First-principles data

1. rhombohedral As<sub>8</sub>Te<sub>9</sub> (R-3m, #166), conduction electrons: HSE06 with spin–orbit coupling Seebeck coefficient S at T = 600 K and doping concentration 1e+18 cm⁻³ -47 uV/K, Seebeck coefficient S at T = 600 K and doping concentration 1e+19 cm⁻³ -58 uV/K, Seebeck coefficient S at T = 600 K and doping concentration 1e+20 cm⁻³ -95 uV/K
2. monoclinic AsS<sub>2</sub> (P2<sub>1</sub>, #4), conduction electrons: r²SCAN with spin–orbit coupling Seebeck coefficient S at T = 600 K and doping concentration 1e+18 cm⁻³ -591 uV/K, Seebeck coefficient S at T = 600 K and doping concentration 1e+19 cm⁻³ -394 uV/K, Seebeck coefficient S at T = 600 K and doping concentration 1e+20 cm⁻³ -210 uV/K, Seebeck coefficient S at T = 600 K and doping concentration 1e+21 cm⁻³ -70 uV/K
3. monoclinic AgGe<sub>2</sub>BO<sub>6</sub> (C2/c, #15), conduction electrons: HSE06 with spin–orbit coupling Seebeck coefficient S at T = 600 K and doping concentration 1e+18 cm⁻³ -468 uV/K, Seebeck coefficient S at T = 600 K and doping concentration 1e+19 cm⁻³ -273 uV/K, Seebeck coefficient S at T = 600 K and doping concentration 1e+20 cm⁻³ -106 uV/K
4. Cu2CdSiSe4 (Pmn21), electrons: r²SCAN with spin–orbit coupling (remark: The undoped crystal's own electrons and holes change the coefficient by 10 μV/K or more up to 10¹⁸ per cm³ at 900 K, and the second set's often at heavier doping and lower temperature too. Those values hang on the gap, and on giving electrons and holes the same relaxation time. r2SCAN usually makes a gap too narrow. HSE06 gives these bands a gap of 1.53 eV) Seebeck coefficient S at T = 600 K and doping concentration 1e+18 cm⁻³ -321 uV/K, Seebeck coefficient S at T = 600 K and doping concentration 1e+19 cm⁻³ -146 uV/K, Seebeck coefficient S at T = 600 K and doping concentration 1e+20 cm⁻³ -49 uV/K
5. GaTe (R3m), holes: r²SCAN with spin–orbit coupling (remark: The undoped crystal's own electrons and holes change the coefficient by 10 μV/K or more up to 10¹⁸ per cm³ at 600 K and up to 10¹⁹ at 900 K, and the second set's often at heavier doping and lower temperature too. Those values hang on the gap, and on giving electrons and holes the same relaxation time. r2SCAN usually makes a gap too narrow. HSE06 gives these bands a gap of 0.87 eV) Seebeck coefficient S at T = 600 K and doping concentration 1e+18 cm⁻³ 426 uV/K, Seebeck coefficient S at T = 600 K and doping concentration 1e+19 cm⁻³ 259 uV/K, Seebeck coefficient S at T = 600 K and doping concentration 1e+20 cm⁻³ 105 uV/K
6. orthorhombic AgCsCl<sub>2</sub> (Cmcm, #63), valence-band holes: HSE06 with spin–orbit coupling Seebeck coefficient S at T = 600 K and doping concentration 1e+18 cm⁻³ 732 uV/K, Seebeck coefficient S at T = 600 K and doping concentration 1e+19 cm⁻³ 534 uV/K, Seebeck coefficient S at T = 600 K and doping concentration 1e+20 cm⁻³ 335 uV/K, Seebeck coefficient S at T = 600 K and doping concentration 1e+21 cm⁻³ 140 uV/K
7. Ca2B2O5 (P21/c), holes: HSE06 with spin–orbit coupling Seebeck coefficient S at T = 600 K and doping concentration 1e+18 cm⁻³ 750 uV/K, Seebeck coefficient S at T = 600 K and doping concentration 1e+19 cm⁻³ 552 uV/K, Seebeck coefficient S at T = 600 K and doping concentration 1e+20 cm⁻³ 353 uV/K, Seebeck coefficient S at T = 600 K and doping concentration 1e+21 cm⁻³ 147 uV/K
8. tetragonal PdK<sub>2</sub>RbF<sub>5</sub> (P4/mbm, #127), conduction electrons: r²SCAN with spin–orbit coupling (remark: The electrons are so heavy that they may hop rather than move in bands, which the calculation assumes) Seebeck coefficient S at T = 600 K and doping concentration 1e+18 cm⁻³ -813 uV/K, Seebeck coefficient S at T = 600 K and doping concentration 1e+19 cm⁻³ -615 uV/K, Seebeck coefficient S at T = 600 K and doping concentration 1e+20 cm⁻³ -416 uV/K, Seebeck coefficient S at T = 600 K and doping concentration 1e+21 cm⁻³ -211 uV/K